First-principles data

Compound, Space group, Method, Result, measured
Ac1 Cs5 O4, "C2/m, monoclinic", r2SCAN+rVV10, energy above hull 17 meV/atom; cohesive energy 3.73 eV/atom; density 5.71 g/cm³; formation energy with spin-orbit coupling -1.823 eV/atom, -
H1 P1 Rb2 Zn1, "P21/m, monoclinic", r2SCAN+rVV10, energy above hull 30 meV/atom; cohesive energy 2.27 eV/atom; density 3.38 g/cm³, -
CaLa2RhO6, P21/c, DFT (r2SCAN), energy above hull 2 meV/atom; cohesive energy 6.05 eV/atom; density 6.29 g/cm³, -
Tl2PbNpS4, P2/m, r2SCAN+rVV10, energy above hull 9 meV/atom; cohesive energy 4.18 eV/atom; density 7.50 g/cm³; formation energy with spin-orbit coupling -0.972 eV/atom, -
O3 Sr1 Te1, "R-3, rhombohedral", r2SCAN+rVV10, energy above hull 108 meV/atom; cohesive energy 4.65 eV/atom; density 4.77 g/cm³; formation energy with spin-orbit coupling -2.042 eV/atom, O3 Sr1 Te1 (phase not stated): density 4.82 g/cm³
Np3PuO8, Pm-3m, DFT (r2SCAN), energy above hull 7 meV/atom; cohesive energy 6.91 eV/atom; density 11.29 g/cm³; formation energy with spin-orbit coupling -3.653 eV/atom, -
At1 K1 O8 S2, "C2/m, monoclinic", DFT (r2SCAN), energy above hull 0.0 meV/atom; density 3.68 g/cm³; formation energy with spin-orbit coupling -1.367 eV/atom, -
Ce3 Li3 S8 U1, "R-3m, rhombohedral", DFT (r2SCAN), energy above hull 58 meV/atom; cohesive energy 5.04 eV/atom; density 4.31 g/cm³, -